First-principles data

Q: What does r2SCAN+rVV10 give for PtGe2S2 (R-3)?
A: The volume of the conventional unit cell (hexagonal axes) is 888.3 Å³ and the number of formula units Z is 9.

Task: estimate the vdW-DF-cx result for CaAlF6 (Fm-3m).
Answer: volume of the conventional unit cell (32 atoms) 542.2 Å³

Task: estimate the r2SCAN meta-GGA result for HgGaBSe4 (I-4).
Answer: volume of the conventional unit cell 334.6 Å³ and number of formula units Z 2

Task: estimate the HSE06 hybrid DFT result for c-Si.
Answer: volume of the conventional unit cell (8 atoms) 161.0 Å³

Q: What does r2SCAN meta-GGA give for Cu2SnS2Te (Imm2)?
A: The volume of the conventional unit cell is 271.0 Å³ and the number of atoms in the cell is 12.

Q: What does r2SCAN meta-GGA give for TiAl (P-3m1)?
A: The volume of the conventional unit cell (4 atoms) is 66.63 Å³.

Task: estimate the MACE-MPA-0 (machine-learned potential) result for MgBi2HfO6 (R3).
Answer: volume of the conventional unit cell (hexagonal axes) 418.5 Å³ and number of atoms in the cell 30

Q: What does TPSS give for Ca4GeTe5 (I4)?
A: The volume of the conventional unit cell (20 atoms) is 632.2 Å³ and the volume per atom is 31.61 Å³.

Task: estimate the r2SCAN meta-GGA result for V2Cr2Al5 (Immm) (remark: doubtful).
Answer: volume of the conventional unit cell (18 atoms) 268.5 Å³ and volume per atom 14.91 Å³

Q: What does DFT (PBEsol) give for Cr2CN (P-6m2)?
A: The volume of the conventional unit cell is 31.85 Å³ and the number of atoms in the cell is 4.

Task: estimate the DFT (PBEsol) result for ScTa5 (Cmmm).
Answer: volume of the conventional unit cell 218.6 Å³ and number of formula units Z 2

Task: estimate the DFT-LDA result for Sc2IrCo (Fm-3m).
Answer: volume of the conventional unit cell (16 atoms) 240.0 Å³ and volume per atom 15.00 Å³

Q: What does HISS+SOC give for Ta2NbCN2 (Pm)?
A: The volume of the conventional unit cell (Z = 1) is 68.55 Å³ and the volume per atom is 11.43 Å³.

Task: estimate the r2SCAN meta-GGA result for Ge5C (I-4m2).
Answer: volume of the conventional unit cell (12 atoms) 226.2 Å³ and volume per atom 18.85 Å³

Task: estimate the MACE-MPA-0 (machine-learned potential) result for In3Al3N2As4 (P3m1).
Answer: volume of the conventional unit cell (12 atoms) 259.4 Å³

Task: estimate the r2SCAN meta-GGA result for Si3As2 (P63/mmc).
Answer: volume of the conventional unit cell (30 atoms) 1112 Å³

Task: estimate the DFT (PBEsol) result for orthorhombic RuB2.
Answer: volume of the conventional unit cell 53.04 Å³ and number of formula units Z 2

Q: What does EAM (force field) give for fluorite-type PtAl2 (Fm-3m)?
A: The volume of the conventional unit cell (12 atoms) is 202.8 Å³.

Q: What does HISS+SOC give for TaW7 (I4/mmm)?
A: The volume of the conventional unit cell is 256.5 Å³ and the number of formula units Z is 2.

Q: What does DFT (PBEsol) give for Nb6NiPt (Pm-3)?
A: The volume of the conventional unit cell (8 atoms) is 131.3 Å³ and the volume per atom is 16.42 Å³.

Q: What does r2SCAN+D3(BJ) give for C4H10N4O2 (P21/c)?
A: The volume of the conventional unit cell is 312.3 Å³, the number of atoms in the cell is 40 and the volume per atom is 7.808 Å³.

Q: What does PET-OMat-S (machine-learned potential) give for InGaAl4As6 (P3m1)?
A: The volume of the conventional unit cell is 294.3 Å³ and the number of formula units Z is 1.

Task: estimate the DFT (PBEsol) result for ZnHg2S3 (Cc).
Answer: volume of the conventional unit cell (Z = 4) 553.3 Å³ and volume per atom 23.05 Å³

Q: What does MACE-MPA-0 (machine-learned potential) give for Ru4Co3Au2 (Fmm2) (remark: not the ground state)?
A: The volume of the conventional unit cell is 501.4 Å³ and the number of atoms in the cell is 36.